Calculated properties

[TM] intermetallic MnFe3Ni12 (P4/mmm) (remark: another spin order may be lower): net magnetic moment = 19.95 μB per formula unit
[DFT-HSE06] NaFeBi2O6 (sodium iron bismuth oxide) (R3) (remark: other calculations of this phase find no net moment): net magnetic moment = 5.0 μB per formula unit
[AM05] VTaO4 (vanadium tantalum oxide) (Cmmm) (remark: other calculations of this phase find no net moment): net magnetic moment = 1.95 μB per formula unit
[DFT-PBEsol] Ti3B4 (titanium boride) (Immm): net magnetic moment = 0.00 μB per formula unit
[DFT (LDA)] Cu4PdO8 (copper palladium oxide) (F-43m): net magnetic moment = 0.01 μB per formula unit
[DFT-PBE] GdCuSi (gadolinium copper silicide) (P6_3/mmc): net magnetic moment = 7.07 μB per formula unit
[DFT-r2SCAN] K2CaPu3O12 (C2/m): net magnetic moment = 4.00 μB per formula unit
[r2SCAN+rVV10] intermetallic BaNi2Sn2 (C2/m): net magnetic moment = 0.00 μB per formula unit
[DFT-PBEsol] intermetallic Li2CaZn (Fm-3m): net magnetic moment = 0.00 μB per formula unit
[DFT-r2SCAN] PdCuAu (I4mm): net magnetic moment = 0.00 μB per formula unit
[DFT-r2SCAN] Dy3Rh8Sb4 (dysprosium rhodium antimonide) (Fm-3m) (remark: 4f moments left out): net magnetic moment = 0.00 μB per formula unit
[r2SCAN+rVV10] spinel Ag2MoO4: net magnetic moment = 0.00 μB per formula unit